Simulation summary

r2SCAN+SOC run on RhMgAgF6 (space group P-31c, trigonal), p-type carriers (remark: The holes are so heavy that they may hop rather than move in bands, which the calculation assumes) finished: thermopower at 900 K for a doping level of 1e+18 cm⁻³ = 873 uV/K, thermopower at 900 K for a doping level of 1e+19 cm⁻³ = 674 uV/K, thermopower at 900 K for a doping level of 1e+20 cm⁻³ = 476 uV/K, thermopower at 900 K for a doping level of 1e+21 cm⁻³ = 278 uV/K
GW (G0W0@r2SCAN) run on Cd3MgSe4 (space group R3m) finished: calculated energy band gap = 1.95 eV
r2SCAN meta-GGA run on HfTi2C3 (space group Immm) finished: formation energy from the elements = -0.97 eV atom⁻¹
r2SCAN, against HSE06's band edges run on AgMoO6P (space group P2_1/c, monoclinic), P-site Ge (Ge_P) finished: acceptor transition level relative to the valence band maximum = 1.09 eV, depth of the defect's deepest level from the nearer band edge = 1.09 eV, defect PL peak position = 1.15 eV, defect capture barrier Eb (classical) = 0.30 eV
r2SCAN meta-GGA run on MgAg2GeS4 (space group I-4, tetragonal) finished: highest polar LO phonon frequency = 411 cm⁻¹
r2SCAN meta-GGA run on YHfAl4 (space group F-43m) finished: principal EFG component Vzz at the Y site = 0.00 ×10²¹ V/m², principal EFG component Vzz at the Hf site = 0.00 ×10²¹ V/m², principal EFG component Vzz at the Al site = 0.77 ×10²¹ V/m², EFG asymmetry (Al) = 0.00, abs(CQ) for Al = 2.72 MHz, highest-frequency Al NQR line = 0.816 MHz
HSE06 hybrid DFT run on Al2O3 (space group R-3c), Ca migration by the vacancy mechanism, corundum, on Al's site, paired with a vacancy of Al, charge -4 (remark: 2 of the search's elastic bands or relaxations gave no result, which could hide a lower path; The guest and the vacancy have formal charges of one sign, so they may repel, and be kept together only by the definition) finished: migration barrier within the (0 0 1) plane = 2.52 eV, maximum E_saddle among steps that move the dopant = 2.51 eV
r2SCAN+U run on Ni2CaO4 (space group C2/m, monoclinic) finished: calculated energy band gap = 0.26 eV